First-principles data

compound	symmetry	functional	result
BiYK2S4	P2/m, monoclinic	r2SCAN	unit-cell volume (8 atoms) 212.7 Å³
B2 ScMg	Pm-3m, cubic	PBEsol	conventional cell volume (2 atoms) 45.23 Å³; volume per atom 22.61 Å³
HfSnSi2O8	C2, monoclinic	PBE	unit-cell volume 499.0 Å³; number of formula units Z 2
Pb3Y5	P6_3/mcm, hexagonal	PBEsol	unit cell volume 454.6 Å³; number of formula units Z 2; volume per atom 28.41 Å³